Simulation summary

MnP-type NiGe / r2SCAN meta-GGA / resistivity rise at 300 K 0.37 % per K / resistivity at 77 K 1.6 μΩ cm / resistivity of 8nm wire along best of three axes at 300 K 20 μΩ cm / current weighted mean free path at 300 K 13 nm / Drude lifetime at 300 K 17 fs / electronic thermal conductivity by Wiedemann Franz at 300 K 67 W/(m K)
rhombohedral ordered CdTe0.75Se0.25 in R3m, no. 160, interstitial H atom, defect formation energy minimized over growth conditions / r2SCAN+rVV10 with HSE06 band edges / formation energy with Fermi level in mid gap 1.59 eV
orthorhombic barium indium titanium sulfide (Ba2InTiS5) in Cmc2_1, no. 36 / r2SCAN+rVV10 / field gradient Vzz (In) 10.5 ×10²¹ V/m² / field gradient's asymmetry (In) 0.73 / quadrupole coupling size (In) 196 MHz / highest NQR line (In) 31.2 MHz / field gradient Vzz (Ti) 6.15 ×10²¹ V/m² / field gradient's asymmetry (Ti) 0.11
Al2BiP in I-42d / HSE06 hybrid DFT / computed least direct gap 1.45 eV
ZnGe(PO4)2 in P3221 / r2SCAN+rVV10 / volume 12.4 Å³ per atom
ordered Hf0.5Zr0.5O2 in Pc, no. 7, Zr monovacancy, alloy in an ordered configuration / HSE06 hybrid DFT (remark: v_Zr(0) can rearrange into a lower defect; the host may rearrange around v_Zr(0); the host may rearrange around v_Zr(-1); v_Zr can rearrange into a lower defect) / transition level above valence band (0/-1) 1.53 eV / transition level below conduction band (0/-1) 4.05 eV
zinc-blende BeO / r2SCAN meta-GGA / mean Bader basin volume (Be) 1.4 Å³ / mean Bader basin volume (O) 12.3 Å³
tetragonal Cu3SiTe4 in I-42m, no. 121 / r2SCAN+rVV10 / density 5.99 g/cm³ / energy above competing phases -9 meV/atom / cohesive energy 3.52 eV/atom / states at Fermi level 0.48 per eV per atom
monoclinic CaMoSbO6 in C2/c, no. 15 / r2SCAN+U and HSE06 / highest polar longitudinal frequency 761 cm-1
trigonal ordered Sn0.5Si0.5O2 in P312, no. 149 / CHGNet 0.3.0 (machine-learned potential) / volume 19.9 Å³ per atom
fcc Co / DFT (PBEsol) / current weighted mean free path at 300 K 65 nm / currents spin polarisation towards the majority 88 %
triclinic yttrium zirconium oxide (Y4Zr3O12) in P-1, no. 2 / r2SCAN meta-GGA / lattice thermal conductivity along a at 300 K by the Boltzmann equation in r2SCAN 6.37 W/(m K) / lattice thermal conductivity along b at 300 K by the Boltzmann equation in r2SCAN 7.18 W/(m K) / lattice thermal conductivity along c at 300 K by the Boltzmann equation in r2SCAN 5.39 W/(m K) / free path beyond which half of the heat is carried at 300 K by the Boltzmann equation in r2SCAN 56.2 nm / mean lattice thermal conductivity with one isotope of each element at 300 K by the Boltzmann equation in r2SCAN 6.39 W/(m K) / share of the heat-carrying phonons' scattering that is by four-phonon collisions at 300 K by the Boltzmann equation in r2SCAN 3.7 %
cubic aluminum antimonide (AlSb) in F-43m, no. 216 / r2SCAN meta-GGA / static permittivity 11.5 [experiment: static permittivity = 11.5]
PtIn4 in P4/mmm / r2SCAN meta-GGA / interband ε2 (3 eV) 8.8 / interband ε2 (5 eV) 4.6
trigonal cesium lithium rhodium bromide (Cs2LiRhBr6) in P-3m1, no. 164 / DFT (PBEsol) / shear modulus (Hill average) 5.79 GPa / Young's modulus (Hill average) 14.86 GPa / elastic constant C11 26.28 GPa / elastic constant C12 8.08 GPa / elastic constant C13 2.68 GPa / elastic constant C33 24.67 GPa
monoclinic CaMgSn intermetallic in P2_1/m, no. 11 / r2SCAN meta-GGA / gap slope with pressure -19.1 meV/GPa / computed gap slope with log volume 0.84 eV / computed least direct gap slope with log volume 0.84 eV / hydrostatic bulk modulus 44.2 GPa